Crystal  Space group  System  Theory  Remark  Result
Mg3PtO2(BO3)2  C2/m  electron transport  HSE06 + SOC  The electrons are so heavy that they may hop rather than move in bands, which the calculation assumes  Seebeck coefficient at 600 K (doping 1e+18 per cm³) -833 μV/K; Seebeck coefficient at 600 K (doping 1e+19 per cm³) -634 μV/K; Seebeck coefficient at 600 K (doping 1e+20 per cm³) -436 μV/K; Seebeck coefficient at 600 K (doping 1e+21 per cm³) -236 μV/K
TlFe2S2  Cmcm  -  r2SCAN  -  bulk over shear modulus 2.18; longitudinal sound speed 3.44 km/s; transverse sound speed 1.83 km/s; mean sound speed 2.05 km/s; Debye temperature 226 K; minimum lattice thermal conductivity 0.54 W/(m K)